Computed values

r2SCAN run on Th₂CoSi₂ (space group C2/m, monoclinic) finished: 6d-projected electron count per Th site in the occupied bands = 2.9, centroid of the occupied Th 6d PDOS (E_F = 0) = -2.34 eV, 5f-projected electron count per Th site in the occupied bands = 0.5, centroid of the occupied Th 5f PDOS (E_F = 0) = -1.56 eV, 3d-projected electron count per Co site in the occupied bands = 7.9, centroid of the occupied Co 3d PDOS (E_F = 0) = -1.79 eV